GdTl(100) surface [P4/mmm] (terminated by a half layer of Gd over Tl) was studied in r²SCAN, where its surface energy equals 1.11 J/m2.
Within r²SCAN, Fe₉Ge(010) surface [C2/m] (slab thickness = 6.0 Å) is found to have a surface energy of 2.30 J/m2.
Within r²SCAN, Ti2Ni-type Hf₂Rh(210) surface is found to have a surface energy of 2.12 J/m2.
Sc₂ReTc₃(112̄0) surface [P6₃/mmc] was studied in r²SCAN, where its surface energy equals 2.49 J/m2.
Within r²SCAN, Nb₃W(211) surface [Fm3̄m] is found to have a surface energy of 2.84 J/m2.
Within r²SCAN, the (10-11) surface of ErHg2 [P6/mmm] is found to have a surface energy of 0.85 J/m2.
Within r²SCAN, the (101) surface of AgZn2InS4 [I-42m] (ending in half a plane of Ag over S) is found to have a surface energy of 0.52 J/m2.
Within r2SCAN+rVV10, layered monoclinic GeSe₂(011) surface (terminated by 2 Se over Se, Se, Ge and 2 Ge) is found to have a surface energy of 0.31 J/m2.
Within r²SCAN, NbSi(101) surface [Cmcm] is found to have a surface energy of 1.44 J/m2.
Within HISS, TaRuCoGa(110) surface [F4̄3m] (slab thickness = 8.5 Å) (remark: doubtful: it includes the strain energy of another functional's geometry) is found to have a surface energy of 2.63 J/m2.
Within r²SCAN, the (11-2) surface of SrLa4Pb2GeBi [C2/m] is found to have a surface energy of 0.82 J/m2.
The (312) surface of CuAsTe [Pnma] was studied in r2SCAN+rVV10, where its surface energy equals 0.54 J/m2.
Within r²SCAN, the (11-20) surface of Fe(IO3)3 [P63] (ending in half a plane of Fe over O) is found to have a surface energy of 0.64 J/m2.
LaGe₃(011̄2) surface [R3̄m] was studied in r²SCAN, where its surface energy equals 0.63 J/m2.
Ti₃SnC₂ MAX phase(101̄2) surface was studied in r²SCAN, where its surface energy equals 1.98 J/m2.
Within GGA-PBEsol, ZrS(100) surface [P4/nmm] (slab thickness = 16.1 Å) is found to have a surface energy of 1.30 J/m2.
Within r²SCAN, Cu₃In₃O₈(310) surface [C2/m] is found to have a surface energy of 0.88 J/m2.
Within r²SCAN, Y₂BiO(001) surface [P4/nmm] is found to have a surface energy of 0.65 J/m2.
The (001) surface of Bi2MnTiO6 [P21] was studied in r²SCAN, where its surface energy equals 0.70 J/m2.
Zr₅Zn₄(110) surface [I4/mmm] was studied in r²SCAN, where its surface energy equals 1.82 J/m2.
Within r²SCAN, the (001) surface of Y6As3PSe2 [C2/m] (ending in half a plane of As over Y and Se) is found to have a surface energy of 1.39 J/m2.
RuAl₆Si₂(101̄0) surface [P6̄2m] (slab thickness = 5.8 Å) was studied in r2SCAN+SOC, where its surface energy equals 0.91 J/m2.
Within r2SCAN+U, BaTm₂NiO₅(010) surface [Immm] is found to have a surface energy of 1.18 J/m2.
Cs₂CaI₄(100) surface [I4/mmm] (slab thickness = 12.1 Å) was studied in HISS (remark: doubtful: it includes the strain energy of another functional's geometry), where its surface energy equals 0.10 J/m2.
AuPd₂InSn₂(112̄0) surface [P3̄m1] (slab thickness = 4.6 Å) was studied in r2SCAN+SOC (remark: doubtful: it includes the strain energy of another functional's geometry), where its surface energy equals 0.70 J/m2.
ordered Hf₀.₂Zr₀.₈Zn(110) surface [P4/mmm] (slab thickness = 7.0 Å) was studied in optB88-vdW (remark: doubtful: it includes the strain energy of another functional's geometry), where its surface energy equals 1.75 J/m2.
IrB₃(112̄0) surface [P6̄m2] (slab thickness = 7.3 Å) was studied in LDA (remark: doubtful: it includes the strain energy of another functional's geometry), where its surface energy equals 2.39 J/m2.
Within r²SCAN, epsilon-Cu₃Sn(010) surface [Pmmn] (terminated by a half layer of CuSn over 2 Cu) is found to have a surface energy of 1.13 J/m2.
Within r²SCAN, the (010) surface of FeAsSe [P21/c] (5.8 Å film) is found to have a surface energy of 1.12 J/m2.
CsSc₂TaO₆(0001) surface [R3̄] was studied in r²SCAN (remark: may be polar), where its surface energy equals 0.81 J/m2.
MgAl₅O₈(211) surface [F4̄3m] was studied in r²SCAN, where its surface energy equals 0.21 J/m2.
MgZn₇Te₈O₃₂(010) surface [C2] was studied in r²SCAN, where its surface energy equals 0.74 J/m2.